DFT results

- InSnIBr2 (space group C2/m): PET-MAD-S 1.6 (machine-learned potential) cell volume V (20 atoms) 783.9 Å³
- CsCl-type CsBr (space group Pm-3m): rev-vdW-DF2 unit-cell volume (2 atoms) 77.96 Å³
- HfSe2 (space group R-3m): rev-vdW-DF2 unit cell volume (hexagonal axes) 232.3 Å³, number of atoms in the cell 9
- BaSrHf2O6 (space group Fm-3m): PET-OMAD-S (machine-learned potential) unit cell volume 561.6 Å³, number of formula units Z 4
- HfNbCr2Al2C2 (space group P3m1): SevenNet-l3i5 (machine-learned potential) unit cell volume (8 atoms) 109.3 Å³
- TiCo4Al3 (space group I4/mmm): PET-OMat-S (machine-learned potential) volume of the conventional unit cell 191.3 Å³, number of atoms in the cell 16
- BiIr2O7 (space group Aea2): r²SCAN+rVV10 unit cell volume (Z = 16) 2045 Å³
- Nb2S (space group P4/nmm): vdW-DF3-opt2 volume of the conventional unit cell (6 atoms) 101.6 Å³, volume per atom 16.93 Å³
- ordered Si0.5Sn0.5 (space group Pmma): PET-OMat-S (machine-learned potential) unit cell volume (4 atoms) 110.8 Å³, volume per atom 27.70 Å³
- Au5Ag2 (space group C2/c): EAM (force field) unit cell volume 472.9 Å³, number of atoms in the cell 28
- Y6Co2Al (space group Immm): DFT-r2SCAN unit cell volume (Z = 4) 906.5 Å³, volume per atom 25.18 Å³
- hafnium tungstate (space group C2/m): rVV10 (remark: doubtful) volume of the conventional unit cell (22 atoms) 352.7 Å³